Crystal; Symmetry; Case; Functional; Remark; Result
PbCdO3; Pnma, No. 62; holes; r2SCAN+SOC; The undoped crystal's own electrons and holes change the coefficient by 10 μV/K or more up to 10¹⁹ per cm³ at 300 K, up to 10²⁰ at 600 K and up to 10²¹ at 900 K, and the second set's often at heavier doping and lower temperature too. Those values, of which some even have their sign reversed, hang on the gap, and on giving electrons and holes the same relaxation time. r2SCAN usually makes a gap too narrow; "Seebeck coefficient at 600 K (doping 1e+18 per cm³) -129 μV/K; Seebeck coefficient at 600 K (doping 1e+19 per cm³) -129 μV/K; Seebeck coefficient at 600 K (doping 1e+21 per cm³) 262 μV/K"
Ti4Cr2Ge5; Ibam, No. 72; (110)-oriented surface; DFT (r2SCAN); -; work function 4.95 eV
Co3Sn2; P4/mmm, No. 123; on the lattice of Co3Ga2; DFT (r2SCAN); doubtful; net magnetic moment 0.57 μB/atom
BaAlB4O8(OH)·H2O; C2/c; -; DFT (r2SCAN); -; "quadrupole coupling size (Al) 2.46 MHz; highest NQR line (Al) 0.720 MHz"